Simulation summary

CuRbSe₃Zr (space group No. 11) | r²SCAN+rVV10 | formation enthalpy: -1.32 eV/atom